Calculated properties

compound; space group; case; theory; lowest optical phonon at the zone centre (negative if imaginary) [cm⁻¹]
ordered SrSe0.25Te0.75; Cmmm; lattice parameters set to Ba4SeTe3 values; SevenNet-l3i5 (machine-learned potential); 37.04
Y2Ag2Te; P-6m2; lattice parameters set to Y2Cu2Te values; r2SCAN; -90.26